First-principles data

We ran band alignment in G0W0 (on r2SCAN's bands) on a (100) slab of In$_{2}$(O$_{2}$)F$_{4}$ (C2/m, No. 12) and found that its E$_{vac}$ − E$_{VBM}$ at the G0W0 level is 9.34 eV and its electron affinity χ of the lowest-energy surface from G_0W_0 is 4.48 eV.